We ran CCSD(T) embedded in RPA+ on interstitial As (Asᵢ) diffusion in BN (zinc-blende, 5+ charge state) (remark: In r2SCAN a form with the displaced host atom further from the guest, or the host further rearranged, lies up to 1.0 eV below the lowest compact form; this method missed its lab check) and found that its E_mig for diffusion in three dimensions is 7.47 eV. We ran r2SCAN on monoclinic Y₂Ag₂Se₃S (Cm, No. 8) (remark: signs depend on the cell's orientation) and found that its ionic part of the EO coefficient r33 is -1.00 pm/V, its ionic part of the EO coefficient r11 is 0.51 pm/V, its ionic part of the EO coefficient r42 is -0.68 pm/V, its ionic part of the EO coefficient r53 is -0.16 pm/V, its ionic part of the EO coefficient r23 is -0.62 pm/V and its ionic part of the EO coefficient r31 is 0.19 pm/V. When Sr2Pd2In (C2/c) is calculated with r2SCAN, the DOS at the Fermi level is 0.31 per eV per atom. We ran LDA on rhombohedral NaGeSb (R3m, No. 160) and found that its lowest zone-center optical phonon frequency (negative if imaginary) is 101.5 cm^-1. We ran r2SCAN on monoclinic Li₆Sb₂S₇ (C2/m, No. 12) and found that its interband contribution to ε2 at 0.5 eV is 12, its interband contribution to ε2 at 0.75 eV is 12, its interband contribution to ε2 at 1 eV is 3.7, its interband contribution to ε2 at 1.25 eV is 2.4, its interband contribution to ε2 at 1.5 eV is 2.7 and its interband contribution to ε2 at 2 eV is 2.6. We ran HSE06 on trigonal EuGeTeO₆ (P312, No. 149) and found that its calculated Eg is 0.4 eV. When AgBiP2O7 (P21/c) is calculated with r2SCAN shifted to the HSE06 gap+SOC, the nb(589 nm) is 1.88, the RI at 589 nm (55° from the c axis) is 1.88 and the principal refractive index at 589 nm (33° from a) is 1.90. When cubic LaAg₄Zn (F4̄3m, No. 216) is calculated with r2SCAN, the DOS at the Fermi level is 0.51 per eV per atom. We ran r2SCAN on tetragonal Ir₃ZnIn₂ (P4/mmm, No. 123) and found that its DOS at the Fermi level is 0.20 per eV per atom. When triclinic MgNiP₂O₇ (P1̄, No. 2) (calculated at 600 K) is calculated with r2SCAN+U, the median mean free path of heat carriers is 13 nm, the median velocity of the phonons responsible for heat conduction is 3.7 km/s and the τ_median of heat-conducting phonons is 2.9 ps. We ran r2SCAN+rVV10 on a (112) slab of tetragonal Cs₂InSe₂I (I4̄m2, No. 119) and found that its surface formation energy is 0.3 J m⁻². We ran r2SCAN+rVV10 on triclinic C₁₅H₅BBr₂Cl₄F₂N₂O (P1̄, No. 2) and found that its electron occupation of the 3p subshell per chlorine atom is 5.0, its centroid of the occupied Cl 3p PDOS (E_VBM = 0) is -3.86 eV, its electron occupation of the 2p subshell per fluorine atom is 5.5 and its centroid of the occupied F 2p PDOS (E_VBM = 0) is -4.90 eV. When rhombohedral Zn₂AlCr₃Se₈ (R3̄m, No. 166) (calculated at 600 K) is calculated with r2SCAN, the 50% quantile of the κL-weighted phonon frequency distribution for a 100 nm grain size is 64 cm^-1 and the 90% quantile of the κL-weighted phonon frequency distribution for a 100 nm grain size is 134 cm^-1. We ran r2SCAN on tetragonal Zr₂Pd₉Ag (P4/mmm, No. 123) and found that its average volume per atom is 16 A^3/atom. We ran r2SCANh, of the electrons alone, at long wavelengths on trigonal Pb₃Zn₃WO₆(PO₄)₂ (P321, No. 150) and found that its birefringence Δn is 0.041 and its refraction index is 1.960. We ran r2SCAN with HSE06 band edges on an O vacancy defect (v_{O}) in monoclinic BaW₂TeO₉ (P2₁, No. 4) (at (0.21, 0.68, 0.06) on Wyckoff site 2a, growth optimized to form this defect) (remark: further charges may be stable) and found that its defect formation energy ΔHD,q (q = +2, EF = EV) is -4.26 eV and its defect formation energy ΔHD,q (q = 0, EF = EV) is 2.29 eV. We ran LDA on Ag2Al (C2/c) (on the lattice of Ag2In) and found that its calculated Eg is 0.0 eV. When NaPdPaTe3 (Cmcm) is calculated with r2SCAN+SOC, the spin-splitting energy ΔE (VB) is 0.00 meV, the linear-in-k valence-band spin-splitting parameter is 0.00 eV Å, the conduction-band spin splitting Δc is 0.00 meV and the spin-splitting parameter α of the conduction band is 0.00 eV Å. When monoclinic K₂SiSeS₂ (C2/m, No. 12) is calculated with r2SCAN+rVV10, the Vzz(Si) is -3.32 ×10²¹ V/m², the electric field gradient asymmetry η at the silicon nucleus is 0.71, the Vzz(Se) is 30.0 ×10²¹ V/m² and the electric field gradient asymmetry η at the selenium nucleus is 0.07. We ran r2SCAN+rVV10 shifted to the HSE06 gap on monoclinic RbSnI₂Br (P2₁/m, No. 11) and found that its direct absorption onset at α = 1 μm⁻¹ is 3.30 eV, its calculated onset energy in excess of the band gap Eg is 0.19 eV, its direct absorption onset at α = 10 μm⁻¹ is 3.37 eV, its direct absorption coefficient at 589 nm is 0.00 per μm and its maximum theoretical PV efficiency for a 0.5-micrometer-thick absorber (direct absorption only) is 2.2 %. We ran r2SCAN+rVV10 on a sheet of TiMn2S6 (C2/m) (1 layer) and found that its cleaving energy is 0.3 J m⁻². When TaTiW (Imma) is calculated with EAM (force field), the average volume per atom is 18 A^3/atom. We ran r2SCAN+U on cubic Pb₂MnTeO₆ (Fm3̄m, No. 225) (remark: has imaginary modes) and found that its largest imaginary phonon frequency is -144 cm^-1 and its ω_max is 714 cm^-1. When tetragonal PtCo₃Al₄ (P4/mmm, No. 123) is calculated with MVS, the near-Fermi-level density of states (DOS, window half-width ≈ 0.2 eV) is 0.330 states/eV per atom. When rhombohedral MgNi₃Sn₃ (R3̄, No. 148) is calculated with r2SCAN, the DOS at the Fermi level is 0.32 per eV per atom. When rhombohedral Na₂AgBiBr₆ (R3, No. 146) is calculated with r2SCAN+rVV10, the Vzz(Ag) is 0.42 ×10²¹ V/m², the electric field gradient asymmetry η at the silver nucleus is 0.00, the Vzz(Bi) is 0.70 ×10²¹ V/m², the electric field gradient asymmetry η at the bismuth nucleus is 0.00, the Bi quadrupolar coupling constant CQ (absolute value) is 7.13 MHz and the frequency of the uppermost Bi NQR line is 1.19 MHz. When a (101̄) slab of monoclinic HfZr₅C₆ (C2/m, No. 12) (outermost layer HfZr₅C₆, subsurface HfZr₅C₆) is calculated with r2SCAN, the half the trace of the surface stress tensor (tensile positive) is 2.9 N/m. When monoclinic ZrW₂S₅Se (Cm, No. 8) (+2.25% biaxial strain parallel to (001)) is calculated with rVV10, the lowest zone-center optical phonon frequency (negative if imaginary) is 53.33 cm^-1. We ran r2SCAN on tetragonal Ti₂Fe₂Ir₂InGa (P4̄m2, No. 115) and found that its ωp is 2.82 eV, its vF,rms is 3.64 ×10⁵ m/s, its bulk resistivity × electron mean free path is 24.3 ×10⁻¹⁶ Ω m², its smallest intraband plasma frequency is 2.69 eV, its maximum plasma frequency is 3.08 eV and its ρλ product along the best axis is 20.7 ×10⁻¹⁶ Ω m². When rhombohedral Cs₂HgWCl₆ (R3̄m, No. 166) is calculated with r2SCAN+U+rVV10, the energy above the hull (EAH) is 110 meV atom⁻¹ and the volumetric mass density is 3.98 g/cm^3. We ran r2SCAN+rVV10 on Hf2CoIn (Fm-3m) and found that its enthalpy of formation is -0.2 eV atom⁻¹. When NaCaFeH6 (F-43m) is calculated with r2SCAN, the net spin moment is 0.0 Bohr magnetons per atom.